1. B1 KF: r²SCAN unit cell volume 150.3 Å³, number of atoms in the cell 8
2. NaAlSi (P4/nmm): SevenNet-l3i5 (machine-learned potential) unit cell volume (6 atoms) 124.9 Å³
3. Ge2SbTe2 (R-3m): vdW-DF3-opt2 cell volume V (hexagonal axes, 30 atoms) 848.4 Å³, volume per atom 28.28 Å³
4. Na4CoO4 (P-421c): r²SCAN unit cell volume 230.9 Å³, number of formula units Z 2
5. Fe2CoCu (P4/mmm): EAM (force field) unit-cell volume (Z = 1) 46.77 Å³
6. CaMgNH (I-4m2): PET-OMat-S (machine-learned potential) volume of the conventional unit cell (16 atoms) 216.3 Å³
7. La2Pd3IrGe4 (P4mm): GGA-PBE unit cell volume 196.7 Å³, number of formula units Z 1
8. hexagonal Li3Sb (P63/mmc): RPBE unit cell volume (8 atoms) 164.0 Å³
9. NdIrInGa4 (P4/mmm): GGA-PBEsol unit-cell volume (Z = 1) 133.3 Å³, volume per atom 19.04 Å³
10. anatase-type ZrO2 (I41/amd): N12 cell volume V (12 atoms) 168.4 Å³
11. MnPt3O6 (Cmmm): GGA-PBEsol (remark: not the ground state) unit-cell volume (Z = 2) 225.3 Å³
12. Rb3AcSb2Se6 (C2/m): r2SCAN+rVV10 cell volume V 775.0 Å³, number of formula units Z 2
13. ScCo2Hf (Fm-3m): PET-OMat-S (machine-learned potential) unit cell volume (16 atoms) 248.0 Å³
14. BeB2 (P63mc): r²SCAN unit cell volume 45.84 Å³, number of atoms in the cell 6
15. Al2In2NAsSb2 (Fmm2): LDA unit cell volume (32 atoms) 755.8 Å³
16. Ti4Cu3Hg (I4/mmm): GGA-PBEsol volume of the unit cell 235.9 Å³, number of atoms in the cell 16
17. SrZrP2O8 (P-3m1): MS-PBEl cell volume V 175.9 Å³, number of atoms in the cell 12, volume per atom 14.66 Å³
18. Ti2Ru4NiAl3 (P4mm): PET-OMat-S (machine-learned potential) volume of the conventional unit cell 137.9 Å³, number of atoms in the cell 10, volume per atom 13.79 Å³
19. LiMn2C2 (I4/mmm): r²SCAN cell volume (Z = 2) 116.9 Å³, volume per atom 11.69 Å³
20. BaW2O6 (C2/m): HSE unit cell volume (Z = 2) 271.4 Å³
21. Ag5Cu2Au (Pmm2): MACE-MPA-0 (machine-learned potential) unit cell volume 132.2 Å³, number of formula units Z 1
22. Ba2ZrS4 (P42/ncm): r2SCAN+rVV10 unit cell volume 776.4 Å³, number of formula units Z 4
23. TaMoRuCo4Rh (Amm2): MACE-MPA-0 (machine-learned potential) unit-cell volume (16 atoms) 205.2 Å³
24. Ca3LaPd2Zn4 (C2): r²SCAN unit cell volume (20 atoms) 441.5 Å³